DFT results

Within DFT-HSE06, Rb4V6O12(TeO6)(TeO3)2 (R-3c) is found to have a calculated Eg of 4.03 eV. Within DFT-r2SCAN, YRuSn3 (I4mm) is found to have a formation enthalpy of -0.32 eV/atom.